Calculated properties

r2SCAN gives Ag₂AuZn₅ in I4/mmm, #139 an enthalpy of formation of -0.09 eV atom⁻¹. r2SCAN+rVV10 gives CuGa₄AlTe₈ in P4̄2m, #111 an enthalpy of formation of -0.39 eV atom⁻¹.